Simulation summary

crystal	symmetry	functional	energy above hull [meV/atom]	cohesive energy [eV/atom]	states at Fermi level [per eV per atom]	unenhanced Sommerfeld coefficient [mJ/(mol K²)]	density [g/cm³]	formation energy with spin-orbit coupling [eV/atom]
Ag2CoV2Te6	C2/m	r²SCAN+rVV10	132	3.51	0.31	8.0	6.65	-0.213